Simulation summary

- Pb₄HgSe₅ (space group I4/mmm, #139): LDA unit-cell volume (20 atoms) 540.5 Å³
- GaAl₃PAs₃ (space group Cm, #8): PET-OMAD-S (machine-learned potential) volume of the conventional unit cell (16 atoms) 355.3 Å³